Simulation summary

formula, symmetry, method, result
Sr2MnB2O6, R-3m, r2SCAN+U, quadrupole coupling size (Mn) 14.3 MHz; highest NQR line (Mn) 4.30 MHz; field gradient Vzz (B) 2.70 ×10²¹ V/m²; field gradient's asymmetry (B) 0.00; quadrupole coupling size (B) 2.65 MHz; highest NQR line (B) 1.33 MHz
SnLiRbO2, C2/m, r2SCAN+rVV10, quadrupole coupling size (Li) 0.150 MHz; highest NQR line (Li) 0.076 MHz; field gradient Vzz (Sn) -29.5 ×10²¹ V/m²; field gradient's asymmetry (Sn) 0.12